Computed values

KHgF3 (Pm-3m) by r²SCAN shifted to the HSE06 gap → linear absorption coefficient (direct transitions, 589 nm) 0.00 per μm, η_max of an ideal 0.5 μm thick solar cell (direct transitions only) 0.0 %
I41/a BaMoO4(112) on R-3m Bi2Se3(0001) by r²SCAN+rVV10 with HSE06 band edges → VBO (BaMoO4 relative to Bi2Se3) -2.53 eV, CBO (BaMoO4 relative to Bi2Se3) 2.77 eV
RbLiHfS3 (Cmcm), hydrogen interstitial (H(i)), under the most favorable growth conditions for the defect by r²SCAN with HSE06 band edges → defect formation energy of the +1 charge state for EF at the valence band edge -0.11 eV, defect formation energy of the -1 charge state for EF at the valence band edge 3.83 eV
LiTaSF4 (P4/nmm) by r²SCANh → theoretical E_gap 4.93 eV